Crystal; Symmetry; Theory; Result
Na3LiMg4Al2(PO4)6; C2; r²SCAN; "unit cell volume 1563 Å³; number of atoms in the cell 160"
CsRbKBi; F-43m; PET-MAD-S 1.6+D3(BJ) (machine-learned potential); unit cell volume (Z = 4) 674.5 Å³
MgInZr8Au2; I4/mmm; MACE-MPA-0 (machine-learned potential); unit cell volume (Z = 2) 527.7 Å³
tetragonal Sr2ZnMoO6; -; r²SCAN; unit cell volume (20 atoms) 248.2 Å³
CaRu2BGe2; P4/mmm; SOGGA; "unit cell volume 92.53 Å³; number of atoms in the cell 6"
CuSnO2; P4mm; rev-vdW-DF2; "unit cell volume 62.18 Å³; number of formula units Z 1"
IrZnSn4; C2/m; r²SCAN; unit cell volume (24 atoms) 517.2 Å³
LiSc3Al2; P-3m1; PBE; unit cell volume (Z = 1) 119.3 Å³
Li4AuF5; R-3m; PBE; "unit cell volume (hexagonal axes, 30 atoms) 288.1 Å³; volume per atom 9.605 Å³"
VSi5C6; P-4m2; PBEsol; "unit cell volume 126.7 Å³; number of formula units Z 1; volume per atom 10.56 Å³"
HfPt6Si4; P-6m2; PET-OMat-S (machine-learned potential); unit cell volume (Z = 1) 171.1 Å³
Y3Ru3SiAs2; P-62m; r²SCAN; unit cell volume (9 atoms) 161.6 Å³
Ta5S8; C2/m; PBEsol; unit cell volume (Z = 2) 464.6 Å³
Lu2N; P-3m1; HSE06; "unit cell volume 57.56 Å³; number of formula units Z 1"
BaHfV2O8; P-3m1; PBEsol; unit cell volume (12 atoms) 195.6 Å³
SrSb2O4; C2; r2SCAN+rVV10; unit cell volume (Z = 2) 251.4 Å³